Calculated properties

Calculations on Ba on Tl's site in Rb3Tl2I5 [C2/m] (in the growth that favours it most) with r2SCAN+rVV10 with HSE06 band edges yield a defect formation energy E^f for a mid-gap Fermi level of 0.19 eV.
Calculations on a tin atom occupying a magnesium lattice site in Ca4MgAg5 [P4/mmm] (1-in-4 replacement) with LDA (remark: doubtful: it includes the strain energy of another functional's geometry) yield a ΔE_sub of 0.2 eV.
Calculations on zinc germanium nitride [I-42d] with r2SCAN (remark: signs depend on the cell's orientation) yield a d14 coefficient of 2.7 pC/N and a d36 coefficient of 2.4 pC/N.
Calculations on a chlorine atom occupying an oxygen lattice site in strontium aluminate [P63] (6c site (0.21, 0.42, 0.82), most favorable growth conditions for this defect) with r2SCAN with HSE06 band edges yield a defect formation energy at the valence band maximum (q = +1) of -1.51 eV, a defect formation energy at the valence band maximum (q = 0) of 3.90 eV and a defect formation energy at the valence band maximum (q = -1) of 8.11 eV.
With r2SCAN+SOC, we obtain for Rb2SiAs2 [Ibam] a conductivity-to-relaxation-time ratio (undoped, a direction, 900 K) of 0.00098 ×10¹⁸ per Ω m s, a b-axis electrical conductivity per relaxation time σ/τ of the undoped material at 900 K of 0.00058 ×10¹⁸ per Ω m s and an undoped conductivity σ along lattice vector c divided by scattering time τ at 900 K of 0.0051 ×10¹⁸ per Ω m s.
Calculations on ScWB4 [Immm] with r2SCAN yield a crystallographic density D_x of 8.31 g cm⁻³, an energy above the lowest-energy combination of other phases of 58 meV/atom, an energy of cohesion of 6.80 eV/atom and a DOS at the Fermi level of 0.27 per eV per atom.
Calculations on CsNa2BiBr6 [R3] with r2SCAN+rVV10 yield an average QTAIM atomic volume of Cs of 40.3 Å³, an average QTAIM atomic volume of Na of 9.6 Å³, an average QTAIM atomic volume of Bi of 23.0 Å³ and an average QTAIM atomic volume of Br of 42.6 Å³.
Calculations on Ra2VSi2O8 [P4bm] with r2SCAN+U yield an energy above the ground-state hull of 0.0 meV/atom, a crystallographic density D_x of 5.78 g cm⁻³ and a formation enthalpy with spin-orbit coupling of -3.123 eV/atom.
Calculations on a zinc atom occupying a germanium lattice site in alpha-germanium telluride (in the growth limit that most favours this defect) with r2SCAN+rVV10 with HSE06 band edges (remark: further charges may be stable) yield a defect formation energy at the valence band maximum (q = 0) of 0.62 eV and a defect formation energy at the valence band maximum (q = -1) of 1.37 eV.
With r2SCAN, we obtain for MnCo2Zn2 [R-3m] a Co NQCC (absolute value) of 23.5 MHz, a position of the highest-frequency peak in the cobalt NQR spectrum of 5.04 MHz, a V_zz at the Zn nucleus of -0.05 ×10²¹ V/m², an EFG asymmetry parameter η at the Zn site of 0.00, a Zn NQCC (absolute value) of 0.151 MHz and a position of the highest-frequency peak in the zinc NQR spectrum of 0.045 MHz.
Calculations on BiRhTiO6 [P312] with r2SCAN yield an average phonon frequency of 342 cm⁻¹, an equivalent Debye temperature for the first phonon frequency moment of 656 K, a maximum phonon gap width Δω_max of 65 cm⁻¹, an E_ZPE of 63.6 meV/atom and a gravimetric heat capacity at constant volume (298 K) of 0.384 J/(g K).
Calculations on Ca5N2S2 [C2/m] (temp. 300 K) with r2SCAN yield a 50% thermal conductivity accumulation frequency of 65 cm⁻¹ and a 90% thermal conductivity accumulation frequency of 213 cm⁻¹.
With HISS, we obtain for the (11-20) surface of Al [R-3m] (11.4 Å film) (remark: doubtful: it includes the strain energy of another functional's geometry) a surface energy σ of 1.0 J/m^2. In experiments on Al (Fm-3m), the mean surface energy is 0.98 J/m².
Calculations on IrCo2Pt [P4/nmm] with MS-PBEl (remark: doubtful: it includes the strain energy of another functional's geometry) yield a ΔE_f of 0.0 eV/atom.
Calculations on Y2Ni2SiC [Immm] with r2SCAN yield a modulus of rigidity of 49.8 GPa, an E-modulus of 132 GPa, a lateral contraction ratio ν of 0.33, a crystallographic density D_x of 5.60 g cm⁻³, a bulk modulus (K) of 125 GPa and a universal anisotropic index of 2.0.
Calculations on α-dysprosium disilicate with r2SCAN yield a modulus of rigidity of 55.8 GPa, an E-modulus of 148 GPa, a lateral contraction ratio ν of 0.33, a crystallographic density D_x of 6.26 g cm⁻³, a bulk modulus (K) of 139 GPa and a universal anisotropic index of 1.3. In experiments on Dy2Si2O7 (P-1), the density is 6.09 g/cm³ (type B (triclinic), powder, X-ray density).
With r2SCAN, we obtain for a GaAlSb2(100) slab [Pca21] (d_slab = 15.0 Å) a surface energy σ of 0.5 J/m^2.
Calculations on a CdGa4Sb4Se(11-23) slab [R3m] with r2SCAN+rVV10 yield a surface energy σ of 0.8 J/m^2.
Calculations on HfMn2Si2 [I4/mmm] with PBEsol yield a resistivity at 300 K with current parallel to a of 20 micro-ohm cm and an electrical resistivity along the c axis at 300 K of 10 micro-ohm cm.
Calculations on AcAuZn [P63/mmc] with r2SCAN yield a DOS at the Fermi level of 0.67 per eV per atom.
Calculations on a RbNaS(100) slab [P4/nmm] (terminated by a half layer of RbNaS, with RbNaS beneath) with r2SCAN+rVV10 yield an occupied surface-state level above the bulk VBM of 0.71 eV, an offset of the empty surface band minimum below the bulk CBM of 0.58 eV and an isotropic part of the surface stress tensor (positive for tension) of 0.0 N/m.
With LDA, we obtain for Mo2Ru4AgAl [R-3m] (uniaxially strained by -3.6% along [0001]) a mean atomic volume of 14 Å³ per atom.
Calculations on Fe7CoN2 [Fm-3m] with r2SCAN yield a site-resolved magnetic moment (Co) of 2.06 μ_B and a site-resolved magnetic moment (N) of 0.06 μ_B.
With r2SCAN, we obtain for Y3Pd4Zn4 [Immm] a bulk modulus of 102 GPa.
With r2SCAN, we obtain for the Cd–Zn exchange defect in CdZnSi2As4 [I-4] (charge: 0) a total energy change on exchanging the positions of two nearby atoms of -0.05 eV.
Calculations on a Zr3TiN4(100) slab [I4/mmm] (d_slab = 11.2 Å) with r2SCAN yield an E_vac − E_F of 2.2 eV.
Calculations on a pair made of a magnesium atom occupying an aluminum lattice site and an aluminum vacancy in α-alumina [R-3c] with HSE06 (remark: Mg_Al–v_Al(+2) can rearrange into a lower defect; the host may rearrange around Mg_Al–v_Al(+2); Mg_Al–v_Al(+1) can rearrange into a lower defect; the host may rearrange around Mg_Al–v_Al(+1); Mg_Al–v_Al can rearrange into a lower defect) yield a double donor level (2+/+) above E_v of 0.52 eV and a double donor level (2+/+) below E_c of 7.59 eV.
With r2SCAN, we obtain for LaAuAl [Pnma] a modulus of rigidity of 23.1 GPa, an E-modulus of 62.2 GPa, a lateral contraction ratio ν of 0.35, a crystallographic density D_x of 8.67 g cm⁻³, a bulk modulus (K) of 62.6 GPa and a universal anisotropic index of 3.3.
With r2SCAN+rVV10 with HSE06 band edges, we obtain for I4/mmm Ba2ZrO4(001) on P63/mmc MoSe2(0001) a valence band discontinuity ΔE_v (positive if higher in Ba2ZrO4) of 0.0852 eV and a conduction band discontinuity ΔE_c (positive if higher in Ba2ZrO4) of 3.29 eV.
Calculations on C10H16N4O8P2 [P-1] with r2SCAN+rVV10 yield an O 2p electron count per atom (filled states) of 5.0, an occupied O 2p band center relative to the valence band maximum of -4.18 eV, a N 2p electron count per atom (filled states) of 3.6 and an occupied N 2p band center relative to the valence band maximum of -6.28 eV.
With r2SCAN, we obtain for LiCu5AgBe3 [P4mm] a mean atomic volume of 11 Å³ per atom.
With r2SCAN shifted to the HSE06 gap, we obtain for Os2Si3 [Pbcn] a refractive index n_a at 589 nm of 4.90, a RI at 589 nm (along b) of 4.82 and a n (E ∥ c, λ = 589 nm) of 4.50.